Calculated properties

1. Mo₂TaTi₂ (space group R3̄m): r2SCAN volume of the unit cell (hexagonal axes, 15 atoms) 246.1 Å³
2. C₂Cl₄S₂ (space group P2₁/c): HSE06+D3(BJ) volume of the conventional unit cell 353.4 Å³, number of atoms in the cell 16
3. B2 RuAl (space group Pm-3m): SCAN unit cell volume 26.10 Å³, number of atoms in the cell 2
4. GaZnLi₂ (space group F4̄3m): r2SCAN volume of the unit cell (16 atoms) 227.7 Å³
5. Zn₃H₂Cl₄ (space group C222): r2SCAN volume of the unit cell 394.9 Å³, number of atoms in the cell 18, volume per atom 21.94 Å³
6. L12 trinickel silicide: r2SCAN unit cell volume 41.60 Å³, number of atoms in the cell 4
7. Hf2ZrTi3Al6 (space group C2/m): PET-OMat-S (machine-learned potential) conventional cell volume 422.6 Å³, number of atoms in the cell 24, volume per atom 17.61 Å³
8. anatase-type ZrO2 (space group I41/amd): PBEsol unit cell volume (12 atoms) 170.7 Å³, volume per atom 14.22 Å³